- SrBa2Cl6 (Immm): PET-OMat-S (machine-learned potential) volume of the unit cell 581.6 Å³, number of atoms in the cell 18
- AlZnSc2 (P4/mmm): GAM volume of the unit cell (4 atoms) 75.85 Å³, volume per atom 18.96 Å³
- CuAgF6 (R-3): DFT (r2SCAN) volume of the unit cell (hexagonal axes, Z = 3) 299.3 Å³
- Ca3SiO (Pnma): r2SCAN+rVV10 volume of the unit cell 411.2 Å³, number of formula units Z 4
- Sn2Ge3Si3 (Cm): DFT-PBEsol volume of the unit cell 389.3 Å³, number of formula units Z 2
- Ba3BrCl5 (Amm2): r2SCAN+D3(BJ)-ATM volume of the unit cell (18 atoms) 541.3 Å³
- Ge9Sn2Si (Cm): SevenNet-l3i5 (machine-learned potential) volume of the unit cell (24 atoms) 603.3 Å³
- B2 nickel monoaluminide: DFT-PBEsol volume of the unit cell (Z = 1) 23.45 Å³
- Ga3AlS4 (C2): DFT (LDA) volume of the unit cell 320.9 Å³, number of atoms in the cell 16, volume per atom 20.06 Å³
- GaNb5 (P2/m): PET-MAD-S 1.6 (machine-learned potential) volume of the unit cell (6 atoms) 105.5 Å³, volume per atom 17.58 Å³
- ScMg2CuTe4 (I-42m): r2SCAN+rVV10 volume of the unit cell 506.9 Å³, number of atoms in the cell 16
- ferroelectric perovskite cadmium metatitanate (Pna21): DFT (r2SCAN) volume of the unit cell 220.8 Å³, number of formula units Z 4, volume per atom 11.04 Å³